formula, symmetry, system, theory, remark, acceptor ionization energy [eV], ionisation energy of the defect's deepest level with respect to the closer band edge [eV]
LiCuMg2Te2I2, P-421m, Li_Mg, "r2SCAN, against HSE06's band edges", -, 0.71, 0.71
Ba3TaAs3O, Pnma, Ge_As, "r2SCAN+rVV10, against HSE06's band edges", -, 0.78, 0.78
ordered GeSe0.25S0.75, P-1, Li_Ge, a hydrogen-like model (on r2SCAN+rVV10's band mass), a hydrogen-like estimate, 0.04, 0.04